Calculated properties

- orthorhombic Mg1 Mo2 O5 (Cmcm, No. 63): Boltzmann equation in r²SCAN+U (remark: without scattering by spins) ratio of the lattice thermal conductivity in r2SCAN+U at 300 K in the best direction to that in the worst 1.27, lattice thermal conductivity in r2SCAN+U at 300 K in the worst direction 6.06 W/(m K), mean lattice thermal conductivity at 300 K by the Boltzmann equation in r2SCAN+U 6.84 W/(m K)